Simulation summary

Formula & Symmetry & Method & Remark & Magnetic moment [μB/formula unit] \\
\hline
SrPtSi & P63/mmc & DFT-r2SCAN & - & 0.00 \\
Hg2I2ClF & Cm & rev-vdW-DF2 & - & 0.00 \\
Ba2UMnS6 & Fm-3m & TASK & another spin order may be lower & 5.0 \\
Ti2CuAuSi2 & Pmn21 & DFT-r2SCAN & - & 0.00 \\
SrNiGe3 & I4mm & DFT-r2SCAN & - & 0.00 \\
pyrite ferrous disulfide & Pa-3 & AM05 & - & 0.00 \\
HoFe3BC & P63/mmc & DFT-HSE06 & another spin order may be lower & 9.93 \\
CoFe2 & Fmmm & DFT-r2SCAN & another spin order may be lower & 7.30 \\
Ta3O7F & Cmm2 & DFT-r2SCAN & - & 0.00 \\
LaBeSi & I41md & DFT-r2SCAN & - & 0.68 \\
Co3ZrO5 & P21/c & r²SCAN+U+rVV10 & - & 0.00 \\
MnPt2CoB2 & Cm & DFT-PBEsol & another spin order may be lower & 3.95 \\